First-principles data

With r²SCAN, we obtain for Mn2Pt3Zn in P4/mmm, tetragonal an absolute local spin moment on Mn including SOC of 4.01 Bohr magnetons.